Calculated properties

Q: What does r2SCAN meta-GGA give for PtTeO (space group P4/mmm)?
A: The unit cell volume is 52.09 Å³, the number of formula units Z is 1 and the volume per atom is 17.36 Å³.